Simulation summary

We ran r²SCAN+D3(BJ) on Ga3AlP2As2 (Cm, #8) and found that its conventional cell volume (16 atoms) is 342.8 Å³ and its volume per atom is 21.43 Å³.

We ran GFN1-xTB (tight binding) on Ga4P2AsSb (P-4m2, #115) and found that its conventional cell volume is 194.6 Å³ and its number of formula units Z is 1.

We ran PET-OMat-S (machine-learned potential) on MoCo3 (P-6m2, #187) and found that its conventional cell volume (4 atoms) is 48.46 Å³.

We ran r²SCAN+rVV10 on Mn4Se3Br2 (P-3m1, #164) and found that its conventional cell volume (9 atoms) is 197.0 Å³.

We ran r²SCAN on Sc3Al (P63/mmc, #194) and found that its conventional cell volume is 349.6 Å³ and its number of formula units Z is 4.

When LiSnO3 (P4mm) is calculated with GGA-PBEsol, the conventional cell volume (Z = 1) is 66.49 Å³.

We ran GGA-PBE on HfTeO4 (Cmmm) (remark: doubtful) and found that its conventional cell volume is 164.2 Å³ and its number of atoms in the cell is 12.

When KBiZr2O6 (Fm-3m, #225) is calculated with GGA-PBE, the conventional cell volume (Z = 4) is 577.4 Å³.

When Sn6As5P (Cm, #8) is calculated with SCAN+rVV10, the conventional cell volume (24 atoms) is 659.0 Å³ and the volume per atom is 27.46 Å³.

We ran r²SCAN on RhZnGa (Pnma, #62) and found that its conventional cell volume is 166.6 Å³ and its number of formula units Z is 4.

We ran BEEF-vdW on Li2SOH2 (Pm) and found that its conventional cell volume is 72.69 Å³, its number of formula units Z is 1 and its volume per atom is 12.12 Å³.

When Ge3C (P63mc, #186) is calculated with GGA-PBEsol, the conventional cell volume (8 atoms) is 136.7 Å³ and the volume per atom is 17.09 Å³.